r2SCAN+rVV10 gives amorphous Te-Ge (46 at.% Ge, balance Te) (remark: a learned potential made the glass) a density of 5.59 g/cm³.
DFT (r2SCAN) predicts that olivine-type Mg2GeSe4 has a mean Bader charge (Mg) of 1.68 e, a mean Bader charge (Ge) of 1.06 e and a mean Bader charge (Se) of -1.11 e.
DFT (r2SCAN) gives the (111) surface of Y6Al2O [Fm-3m] (ending in half a plane of O over Y3Al) a work function of 3.42 eV.
r2SCAN+rVV10 gives a K3AuO (110)/SiC (110) [F-43m] stack a work of separation of 1.76 J/m², a shortest distance across of 1.66 Å and an interface dipole of -4.89 eV.
DFT (r2SCAN) predicts that Ca5Ge3F [I4/mcm, No. 140] has a formation energy of -1.33 eV/atom.
r2SCAN+U gives CoFe3V2O10 [P1] a volume of 10.3 Å³/atom.
r2SCAN+rVV10 gives CsRb2Br3 [Immm, No. 71] an energy above hull of 22 meV/atom, a cohesive energy of 3.14 eV/atom and a density of 3.54 g/cm³.
r2SCAN+U gives MgNiCo2O6 [P-1] a distance to the next valence band of its spin of 0.26 eV.